{"compound": "PbMnF6", "space_group": "R-3", "method": "PBEsol", "remark": "without LO-TO splitting", "top zone-centre optical mode [1/cm]": 587}